LuOF (lutetium oxyfluoride) (space group F-43m, #216)
functional: HSE06 hybrid DFT
magnetic moment: 0.00 μB/formula unit